First-principles data

Within hybrid DFT (HSE06), ZrTiGe (space group I4/mmm) is found to have a softest optical mode frequency at q = 0 (negative if unstable) of 118.9 cm⁻¹.
Within DFT (r2SCAN), TaNb2Mo2Rh (space group I4mm) (at 8 GPa) is found to have a density of states within about 0.4 eV of the Fermi energy of 0.625 states/eV per atom.
ordered Sn0.5Ge0.5Se (space group P2_1/m) was studied in r2SCAN+rVV10 shifted to the HSE06 gap, where its refractive index at 589 nm in a direction 22° from the a axis equals 4.36, its index of refraction for b-polarized light (589 nm) equals 4.98 and its refractive index at 589 nm at 22° to the c axis equals 5.17.
Rh2NiSb (space group I4/mmm) was studied in HISS, where its softest optical mode frequency at q = 0 (negative if unstable) equals 160.5 cm⁻¹.
cubic FeCo(110) on top of monoclinic Y2Si2O7(110) was studied in r2SCAN+rVV10 with HSE06 band edges (remark: this method failed a lab check: a barrier's change between two metals on one substrate), where its n-type SBH equals 2.31 eV and its p-type SBH equals 4.30 eV.
glassy BSiON (20.5 at.% B, 17.4 at.% Si, 55.3 at.% O and 6.8 at.% N) was studied in DFT (r2SCAN) (remark: a learned potential made the glass), where its total dielectric constant (electronic + ionic) equals 3.91.
Within r2SCAN with HSE06 band edges, a VRh/In2AsP(110) Schottky junction (remark: this method failed its lab check) is found to have an n-type SBH of -0.08 eV and a p-type SBH of 0.83 eV.
A random alloy of Hf0.925Si0.075O2 (space group P21/c) was studied in DFT (r2SCAN), where its mean Hf–O NN distance equals 2.15 Å and its mean Si–O NN distance equals 2.05 Å.
Cu3(AsO4)2 (space group P-1) (double counting: following, bands: pbesol, kelvin: 600) was studied in PBEsol+DMFT at 600 K with no U on the anions, paramagnetic, where its largest dynamically screened local magnetic moment along a single axis in the paramagnetic phase (DMFT) equals 0.81 μ_B and its highest DMFT-calculated instantaneous local moment along the quantization axis equals 0.92 μ_B.
Ba2ZrSeS3 (space group Immm) was studied in r2SCAN+rVV10, where its E(VB) − E(VB−1) equals 0.03 eV.
SrHf20S12 (space group P2/m) was studied in DFT (r2SCAN), where its specific surface energy of the easiest face in its most favourable termination equals 0.70 J/m2 and its WF of the most easily formed facet in its most stable termination equals 1.37 eV.
Within DFT (r2SCAN), Y4SiAs2S (space group P2/m) is found to have a formation energy per atom of -1.70 eV/atom.
CsMgGaTe3 (space group Cmcm) was studied in optB86b-vdW, where its formation energy per atom equals -0.78 eV/atom.
Within DFT (r2SCAN), LiNbO3-type ZnGeO3 (space group R3c) is found to have a formation energy per atom of -1.69 eV/atom.
Within DFT (r2SCAN), FeAsP (space group Pmn2_1) is found to have a phonon cutoff frequency of 486 cm⁻¹, a highest zone-centre LO frequency of 486 cm⁻¹, an average phonon frequency of 281 cm⁻¹, a Θ_D from the first moment of the phonon DOS of 540 K, a max. phononic bandgap width of 0 cm⁻¹ and a zero-point energy correction of 52.3 meV atom⁻¹.
Within DFT (r2SCAN), LiWO3 (space group P-1) is found to have a formation energy per atom of -2.27 eV/atom.
Within r2SCAN+rVV10, Rb2TiP2 (space group Ibam) (at 300 K) is found to have a phononic part of the thermal conductivity for heat flow along the crystallographic a axis of 1.1 W m-1 K-1, a lattice thermal conductivity along the b axis of 0.78 W m-1 K-1 and a lattice thermal conductivity κ_l in the c direction of 4.1 W m-1 K-1.
CsGdSiS4 (space group P212121) was studied in r2SCAN+rVV10, where its vibrational contribution to the free energy at 50 K equals 40 meV atom⁻¹, its vibrational contribution to the free energy at 100 K equals 35 meV atom⁻¹, its vibrational contribution to the free energy at 200 K equals 16 meV atom⁻¹, its vibrational contribution to the free energy at 298 K equals -13 meV atom⁻¹, its vibrational contribution to the free energy at 600 K equals -143 meV atom⁻¹ and its vibrational contribution to the free energy at 1000 K equals -373 meV atom⁻¹.
L12 LaPd3 (space group Pm-3m) was studied in DFT (r2SCAN), where its shear modulus equals 46.9 GPa, its E equals 124 GPa, its Poisson's ratio (μ) equals 0.33, its ρ equals 10.3 g/cc, its modulus of hydrostatic compression equals 119 GPa and its A^U equals 0.02.
Hole carriers in MgSc2S4 thiospinel was studied in r2SCAN + SOC, where its 900 K Seebeck coefficient when doped to 1e+18 carriers per cubic centimeter equals 746 uV/K, its 900 K Seebeck coefficient when doped to 1e+19 carriers per cubic centimeter equals 548 uV/K, its 900 K Seebeck coefficient when doped to 1e+20 carriers per cubic centimeter equals 352 uV/K and its 900 K Seebeck coefficient when doped to 1e+21 carriers per cubic centimeter equals 168 uV/K.
The (10-10) face of CrFe3Sb4 (space group P-3m1) (6.8 Å film) was studied in TM, where its calculated band gap equals 0.00 eV.
Cu2RuWO6 (space group P1) was studied in DFT (r2SCAN) (remark: the magnetic order is undecided), where its magnetization M equals 0.01 μ_B/atom.
orthorhombic AgSCN was studied in DFT (r2SCAN), where its vibrational contribution to the free energy at 50 K equals 72 meV atom⁻¹, its vibrational contribution to the free energy at 100 K equals 66 meV atom⁻¹, its vibrational contribution to the free energy at 200 K equals 45 meV atom⁻¹, its vibrational contribution to the free energy at 298 K equals 15 meV atom⁻¹, its vibrational contribution to the free energy at 600 K equals -113 meV atom⁻¹ and its vibrational contribution to the free energy at 1000 K equals -337 meV atom⁻¹.
CaZrPt2Ga2 (space group P-3m1) was studied in DFT (r2SCAN), where its orbital-resolved DOS at E_F for Ca 3d (eV⁻¹ per Ca atom) equals 0.24, its orbital-resolved DOS at E_F for Zr 4d (eV⁻¹ per Zr atom) equals 0.92, its orbital-resolved DOS at E_F for Pt 5d (eV⁻¹ per Pt atom) equals 0.31, its orbital-resolved DOS at E_F for Ga 4s (eV⁻¹ per Ga atom) equals 0.017 and its orbital-resolved DOS at E_F for Ga 4p (eV⁻¹ per Ga atom) equals 0.58.